Ba2Zn15Ga2 (R-3m) was studied in r²SCAN, where its distance to the convex hull equals 93 meV per atom, its atomization energy per atom equals 1.85 eV per atom, its density of states at the Fermi energy equals 0.17 per eV per atom, its bare linear specific-heat coefficient γb equals 7.6 mJ/(mol K²) and its calculated density equals 6.94 g/cc.
Within r²SCAN, Tm5Ir4Ge10 (P4/mbm) (remark: 4f levels left out) is found to have a distance to the convex hull of 0.0 meV per atom, a density of states at the Fermi energy of 0.33 per eV per atom, a bare linear specific-heat coefficient γb of 15.0 mJ/(mol K²), a calculated density of 10.97 g/cc and an energy of formation including the spin-orbit interaction of -0.820 eV per atom.
amorphous Hf47Si31Zr22 oxide was studied in r²SCAN+rVV10 (remark: a learned potential made the glass), where its S_vib at room temperature equals 2.16 k_B per atom and its phonon zero-point energy equals 79.0 meV per atom.
Within r²SCAN, Rb2Sn2O3 (R-3m) is found to have a heat capacity Cv at 50 K of 65.8 J/(mol K), a heat capacity Cv at 100 K of 109.2 J/(mol K), a heat capacity Cv at 200 K of 142.1 J/(mol K), a heat capacity Cv at 298 K of 155.4 J/(mol K), a heat capacity Cv at 600 K of 168.7 J/(mol K) and a heat capacity Cv at 1000 K of 172.2 J/(mol K).
Within r²SCAN, LaPtAs (I4_1md) is found to have a distance to the convex hull of 26 meV per atom, an atomization energy per atom of 5.61 eV per atom, a density of states at the Fermi energy of 0.41 per eV per atom, a bare linear specific-heat coefficient γb of 2.94 mJ/(mol K²), a calculated density of 9.95 g/cc and an energy of formation including the spin-orbit interaction of -1.429 eV per atom.
VMn2As (Fm-3m) was studied in PBEsol+DMFT, where its electronic specific heat coefficient equals 3.104 mJ/(mol K²).
Zr4Rh3Cu (Pmmm) was studied in r²SCAN, where its distance to the convex hull equals 60 meV per atom, its atomization energy per atom equals 6.01 eV per atom, its density of states at the Fermi energy equals 0.74 per eV per atom, its bare linear specific-heat coefficient γb equals 14.00 mJ/(mol K²) and its calculated density equals 8.71 g/cc.
Within PBEsol+DMFT, V2SSe3 (Pmn21) (+3% biaxial strain in the (001) plane, other dimensions held) is found to have an electronic specific heat coefficient of 39.924 mJ/(mol K²).